Computed values

- CaNi2Pd2In6 (Amm2): PET-OMat-S (machine-learned potential) (remark: without LO-TO splitting) highest zone-center phonon frequency 183 cm-1
- Nb5P (Cmmm): BEEF-vdW (remark: doubtful: it includes the strain energy of another functional's geometry) formation energy -0.23 eV/atom
- AuSbSn (F-43m): LAK (remark: doubtful) density of states within about 0.2 eV of the Fermi level 0.340 states/eV per atom
- SrFe2O4 (P2_1/m): r2SCAN+U shifted to the HSE06 gap refractive index at 589 nm (perpendicular to the ab plane) 2.11, refractive index at 589 nm (along a) 2.20, refractive index at 589 nm (along b) 2.24
- VNi2Pt (I4/mmm): r2SCAN meta-GGA formation energy -0.34 eV/atom
- ordered Ge0.5Si0.5S2 (I-4), manganese-on-germanium substitution (Mn_{Ge}), growth conditions giving the lowest defect formation energy: r2SCAN with HSE06 band edges formation energy with Fermi level at valence band top (charge -1) 2.89 eV, formation energy with Fermi level at valence band top (charge -2) 5.43 eV, formation energy with Fermi level at valence band top (charge -3) 9.31 eV
- ReIr3 (P6_3/mmc): r2SCAN meta-GGA density 22.24 g/cm³, energy above competing phases 53 meV/atom, cohesive energy 7.31 eV/atom, states at Fermi level 0.85 per eV per atom
- CsBa2CoO4 (Cmcm): HSE06 hybrid DFT calculated least direct gap 2.99 eV
- Hg4ZnS3Se2 (R3m): DFT-LDA calculated band gap 0.00 eV
- EuNi2SiP (I4mm): r2SCAN meta-GGA mean Bader basin volume (Eu) 16.8 Å³, mean Bader basin volume (Ni) 12.8 Å³, mean Bader basin volume (Si) 14.7 Å³, mean Bader basin volume (P) 17.9 Å³
- AgCu2PS4 (I-42m): r2SCAN+SOC valence spin splitting 0.00 meV, valence spin splitting coefficient α 0.12 eV Å, conduction spin splitting 0.00 meV
- amorphous Hf64Si30Ti6 oxide: r2SCAN+rVV10 (remark: a learned potential made the glass) Cahill-Pohl minimum thermal conductivity at 300 K 0.91 W/(m K), Cahill-Pohl minimum thermal conductivity at high temperature 1.0 W/(m K), longitudinal speed of sound 4.72 km/s, transverse speed of sound 2.57 km/s